Calculated properties

α-V2O5 (space group Pmmn); r2SCAN+D3(BJ)-ATM; theoretical widest gap near the Fermi level: 2.134 eV; theoretical gap between filled and empty levels: 2.134 eV [experiment: band gap 2.3 eV]
C16H18CuO10 (space group #2); r2SCAN+rVV10; Curie Weiss temperature: -0.18 K
gallium bismuth arsenide (Ga8BiAs7) (space group #216), at 600 kelvin; r2SCAN; lattice thermal conductivity: 8.3 W/(m K); isotopically pure lattice thermal conductivity: 8.4 W/(m K); lattice thermal conductivity in 100 nm grains: 4.9 W/(m K); lattice thermal diffusivity: 4.9 mm²/s; isochoric heat capacity: 1.71 MJ/(m³ K); heat capacity weighted anharmonic linewidth percent of frequency: 1.3
Zn2GeBr6 (space group #15); r2SCAN+rVV10 shifted to the HSE06 gap; onset of direct absorption at 1 per μm: 3.67 eV; theoretical onset above band gap: 0.08 eV; onset of direct absorption at 10 per μm: 3.90 eV; direct absorption at 589 nm: 0.00 per μm; efficiency of an ideal solar cell 0.5 μm thick by direct absorption: 0.7 %
intermetallic Co2PtPd (space group #123), (110) face, d_slab = 5.6 Å; HSE06 (remark: doubtful: the cells may be in different spin or electronic states, so their differences needn't come from the stated change); density of states within about 0.2 eV of the Fermi level: 0.365 states/eV per atom; spin polarisation near the Fermi level: -37.01 %; largest spin moment on one atom: 2.599 μB
rubidium scandium oxide (RbScO2) (space group #194); r2SCAN; mean Bader basin volume (Rb): 20.4 Å³; mean Bader basin volume (Sc): 8.7 Å³; mean Bader basin volume (O): 14.7 Å³
amorphous In2O3, S on O's site, mean over sites; HSE06 (remark: this method failed its lab check; a learned potential made the glass; often metastable); transition level above valence band (+2/+1): 2.54 eV; transition level below conduction band (+2/+1): -0.42 eV
SbSiTe3 (space group #148), vacancy on the Sb sublattice (V_Sb), in the growth environment that most promotes this defect; r2SCAN+rVV10 with HSE06 band edges (remark: From another starting structure this defect rearranged the whole cell, so a lower form exists, its energies are upper limits, and its levels may be wrong); formation energy with Fermi level at valence band top (charge 0): 0.95 eV; formation energy with Fermi level at valence band top (charge -1): 0.96 eV; formation energy with Fermi level at valence band top (charge -2): 1.01 eV; formation energy with Fermi level at valence band top (charge -3): 1.12 eV
LiCu2SbS4 (space group #121); BLYP; highest zone-centre vibration of the computed cell: 361.7 cm⁻¹; energy of mixing from Cu3SbS4 and Li3SbS4 in the I-42m structure: 2.592 meV/atom
In4Ga3Te6Se (space group P-1), neutral Te vacancy (next to 2 Ga and 4 In), 28-atom cell; r2SCAN+SOC; density of states within about 0.4 eV of the Fermi level: 0.334 states/eV per atom
CoRh2Pt8 (space group C2/m); r2SCAN; electrons per atom (filled shells, Co 3d): 7.5; band centre from the Fermi level (filled shells, Co 3d): -2.80 eV; electrons per atom (filled shells, Rh 4d): 8.2; band centre from the Fermi level (filled shells, Rh 4d): -2.74 eV; electrons per atom (filled shells, Pt 5d): 8.9; band centre from the Fermi level (filled shells, Pt 5d): -3.58 eV
Hf2ZrSnSe8 (space group P3m1); r2SCAN+D3(BJ)-ATM; hole mass (harmonic mean over directions): 0.303 m_e
intermetallic Sc5NiRh4 (space group #123); r2SCAN; mean Bader basin volume (Sc): 10.2 Å³; mean Bader basin volume (Ni): 20.2 Å³; mean Bader basin volume (Rh): 23.1 Å³
KAg2PSe4 (space group I-42m), (100) surface, 10.3 Å film; PBEsol; surface ionization energy: 4.57 eV
CdCN2 (space group R-3m), interstitial N, in equilibrium with the phases into which the crystal would decompose; r2SCAN with HSE06 band edges; formation energy with Fermi level in mid gap: 3.87 eV
copper selenide (Cu9Se8) (space group #1); r2SCAN; theoretical band gap: 0.00 eV